compound	symmetry	case	theory	remark	result
tetragonal Hf$_4$NbC$_2$N$_3$	I4mm	-	DFT (PBEsol)	-	DOS within ~0.4 eV of E$_F$ 0.288 states/eV per atom
trigonal W$_3$VS$_4$Te$_4$	P3m1	Se-for-Te substitution (site 2 of 4), 1 in 16	DFT (PBEsol)	-	DOS within ~0.4 eV of E$_F$ 0.221 states/eV per atom; spin polarization near the Fermi level -20.36 %; net spin magnetization integrated over the cell 3.641 μB; maximum atom-resolved spin moment 1.032 μB
rhombohedral BaCa$_2$LaAg$_4$	R$\bar{3}$m	-	HSE06 hybrid DFT	-	DOS within ~0.4 eV of E$_F$ 0.594 states/eV per atom
monoclinic Ba$_3$Ag$_4$In$_2$	C2/m	-	DFT (PBEsol)	-	DOS within ~0.4 eV of E$_F$ 0.673 states/eV per atom
orthorhombic NiPdZn$_{10}$	Imm2	+0.75% uniaxial strain along [010]	DFT (PBEsol)	-	DOS within ~0.4 eV of E$_F$ 0.284 states/eV per atom; strain energy per atom 0.399 meV/atom; tension-positive uniaxial stress 1.098 GPa
Ca2RhIn8	P4/mmm	neutral Rh-on-In antisite (site 3 of 3), 33-atom cell	r2SCAN meta-GGA	-	DOS within ~0.4 eV of E$_F$ 0.410 states/eV per atom
δ-AuSn	P6$_3$/mmc	Cr-for-Au substitution, 1 in 16	r2SCAN+rVV10	doubtful	DOS within ~0.4 eV of E$_F$ 0.329 states/eV per atom; net spin magnetization integrated over the cell 4.413 μB
TaNbS4	Pc	-	vdW-DF-cx	doubtful: the cells may differ in a second way, such as a distortion that only some of them made, so their differences needn't come from the stated change	DOS within ~0.4 eV of E$_F$ 0.676 states/eV per atom
tetragonal Ti$_{10}$Zn$_8$InGa	I4/mmm	-	WC	-	DOS within ~0.4 eV of E$_F$ 0.985 states/eV per atom
monoclinic TiRu$_6$Al$_5$	C2/m	In-for-Al substitution (site 1 of 3), 1 in 15	vdW-DF2	-	DOS within ~0.4 eV of E$_F$ 0.761 states/eV per atom
trigonal hafnium digermanide	P3$_2$12	-	HSE12	-	DOS within ~0.4 eV of E$_F$ 0.273 states/eV per atom
trigonal copper(II) oxide	P3m1	-	vdW-DF-cx	-	DOS within ~0.4 eV of E$_F$ 1.110 states/eV per atom
Mg9Si5	P63/m	-	PBEsol+SOC	-	DOS within ~0.4 eV of E$_F$ 0.128 states/eV per atom
tetragonal ScRu$_2$Si$_2$	I4/mmm	-	DFT-LDA	-	DOS within ~0.4 eV of E$_F$ 0.508 states/eV per atom
rhombohedral Zn$_2$SbTi$_3$O$_8$	R$\bar{3}$m	-1% biaxial strain in the (10-10) plane	DFT-LDA	-	DOS within ~0.4 eV of E$_F$ 0.358 states/eV per atom
Mg2ZnCdS3Se	P4/mmm	-	HSEsol	-	DOS within ~0.4 eV of E$_F$ 0.029 states/eV per atom